Simulation summary

With the Bethe-Salpeter equation (on r2SCAN's bands), we obtain for monoclinic sodium antimonite (NaSbO₂) in C2/c a lowest singlet exciton binding energy from the Bethe–Salpeter equation of 0.260 eV, an offset above S1 of the lowest singlet exciton that is not optically dark of 151 meV and a ΔEST of 73.6 meV. With the Bethe-Salpeter equation (on r2SCAN's bands), we obtain for rhombohedral Si₈B₂As₄O₂₅ in R3 (gap: G0W0) a lowest singlet exciton binding energy from the Bethe–Salpeter equation of 2.416 eV, an energy of the first bright exciton relative to the lowest singlet exciton of 161 meV, an offset above S1 of the lowest singlet exciton that is not optically dark of 161 meV, a total oscillator strength of the lowest bright exciton of 0.12 per nm³, an oscillator strength of the first bright exciton along its strongest polarization direction of 0.4 per nm³ and a ΔEST of 511.5 meV.